First-principles data

| crystal | symmetry | theory | result |
|---|---|---|---|
| In₂FeSiSe₆ | #5 | r2SCAN+rVV10 | volume of the conventional unit cell 4357 Å³; number of formula units Z 16 |
| ordered TiSi₀.₅Ge₀.₅ | #12 | GGA-PBEsol | volume of the unit cell (8 atoms) 119.2 Å³ |